Simulation summary

We ran DFT-PBE on vanadium nickel boride (VNiB2) (space group Pnma) and found that its cell volume V (Z = 4) is 139.5 Å³ and its volume per atom is 8.720 Å³.

When potassium cobalt gallium oxide (K2CoGaO4) (space group C2) is calculated with r2SCAN+U, the cell volume V is 478.4 Å³, the number of atoms in the cell is 32 and the volume per atom is 14.95 Å³.

We ran DFT (r2SCAN) on vanadium rhenium copper arsenide (V2ReCuAs2) (space group Imma) and found that its cell volume V is 348.5 Å³ and its number of formula units Z is 4.

We ran DFT (r2SCAN) on barium zinc oxide (BaZnO2) (space group I-42d) and found that its cell volume V is 251.5 Å³ and its number of formula units Z is 4.

We ran DFT-PBEsol on NaLaTe2 (space group R-3m) and found that its cell volume V (hexagonal axes, 12 atoms) is 402.1 Å³.

We ran r2SCAN+rVV10 on K2TeS3 (space group P2_1/c) and found that its cell volume V is 740.9 Å³ and its number of atoms in the cell is 24.

We ran PET-OMat-S (machine-learned potential) on hexagonal Y2O3 (space group P-3m1) and found that its cell volume V (Z = 1) is 68.74 Å³ and its volume per atom is 13.75 Å³.

We ran DFT (r2SCAN) on barium platinum nitride (Ba3PtN) (space group Cmcm) and found that its cell volume V (Z = 4) is 594.4 Å³ and its volume per atom is 29.72 Å³.